DFT results

formula & symmetry & method & result \\
\hline
Al5P2Sb3 & C2 & PET-MAD-S 1.6 (machine-learned potential) & unit cell volume 510.0 Å³; number of atoms in the cell 20; volume per atom 25.50 Å³ \\
MgZrPdZn & F$\bar{4}$3m & PBEsol & unit cell volume 271.1 Å³; number of formula units Z 4 \\
Si$_{2}$SnGe & Pm & GFN1-xTB (tight binding) & unit cell volume 198.6 Å³; number of formula units Z 2 \\
TiWSi4 & F222 & PBEsol & unit cell volume (24 atoms) 325.8 Å³ \\
ordered InP$_{0.25}$As$_{0.75}$ & P$\bar{4}$m2 & PET-MAD-S 1.6 (machine-learned potential) & unit cell volume 221.8 Å³; number of atoms in the cell 8 \\
Sr8MgPt2 & C2/m & r2SCAN & unit cell volume 858.9 Å³; number of atoms in the cell 22; volume per atom 39.04 Å³ \\
BaIn$_{2}$Ga$_{2}$ & I4/mmm & MS1 & unit cell volume (Z = 2) 260.7 Å³; volume per atom 26.07 Å³ \\
Ag$_{6}$GaSn & Pmm2 & PBEsol & unit cell volume 138.3 Å³; number of formula units Z 1; volume per atom 17.28 Å³ \\
Nb$_{6}$CrOsRu$_{4}$ & Immm & PET-OMat-S (machine-learned potential) & unit cell volume (24 atoms) 382.8 Å³ \\
Nb$_{2}$RuIrAu$_{2}$ & P2/m & PBEsol & unit cell volume (Z = 2) 192.1 Å³; volume per atom 16.01 Å³ \\
UOs2Si2 & I4/mmm & PBEsol & unit cell volume (10 atoms) 161.1 Å³ \\
YCu$_{3}$O$_{3}$ & R$\bar{3}$c & r2SCAN & unit cell volume (hexagonal axes) 574.6 Å³; number of atoms in the cell 42; volume per atom 13.68 Å³ \\
Pt$_{8}$AlSnGe$_{6}$ & Pm & OFR2 & unit cell volume 264.2 Å³; number of formula units Z 1 \\
RbPb$_{2}$I$_{5}$ & I4/mcm & PBEsol & unit cell volume 1215 Å³; number of atoms in the cell 32 \\
B$_{10}$N$_{8}$AsP & C222 & GFN1-xTB (tight binding) & unit cell volume (40 atoms) 285.0 Å³ \\
Cd$_{3}$Zn$_{3}$TeS$_{2}$Se$_{3}$ & P31m & LDA & unit cell volume 293.7 Å³; number of formula units Z 1 \\
ZnGeN2 & P3m1 & revPBE+D3(BJ) & unit cell volume 46.53 Å³; number of formula units Z 1; volume per atom 11.63 Å³ \\
Nb$_{2}$SiO$_{5}$ & Fdd2 & r2SCAN & unit cell volume (Z = 8) 823.0 Å³ \\
TiWP4 & Cm & r2SCAN & unit cell volume (Z = 2) 180.4 Å³ \\
Na4BrCl3 & Amm2 & HSE06 & unit cell volume (16 atoms) 523.5 Å³ \\
Pb$_{3}$AsClBr$_{2}$ & P4/mmm & PET-OMat-S (machine-learned potential) & unit cell volume 236.1 Å³; number of atoms in the cell 7 \\
CVMo & P3m1 & r2SCAN & unit cell volume 105.2 Å³; number of formula units Z 3 \\
W7Mo4Cr & P1 & r2SCAN & unit cell volume 186.7 Å³; number of formula units Z 1 \\
Y$_{3}$Ni$_{2}$ & R$\bar{3}$ & r2SCAN & unit cell volume (hexagonal axes, Z = 9) 1014 Å³ \\
selenium disulphide (SeS$_{2}$) & C2 & PBE+D3(BJ) & unit cell volume 142.2 Å³; number of formula units Z 2 \\
Sn2HfPbO6 & P4mm & PBEsol & unit cell volume 138.3 Å³; number of formula units Z 1 \\
ZrVGe$_{2}$ & P4/nmm & r2SCAN & unit cell volume 136.0 Å³; number of formula units Z 2 \\
Ba$_{2}$CuInO$_{3}$S & P4/nmm & HSE06 & unit cell volume 284.4 Å³; number of formula units Z 2 \\
cubic aluminium arsenide & - & optB86b-vdW & unit cell volume 184.9 Å³; number of atoms in the cell 8 \\
La$_{3}$Ir$_{3}$Sb$_{4}$ & I$\bar{4}$3d & r2SCAN & unit cell volume (40 atoms) 993.6 Å³ \\
V3As2Se3 & Pm & r²SCAN+rVV10 & unit cell volume (80 atoms) 1548 Å³ \\
Cd$_{3}$HgSe$_{4}$ & Cm & r2SCAN & unit cell volume 464.3 Å³; number of formula units Z 2; volume per atom 29.02 Å³ \\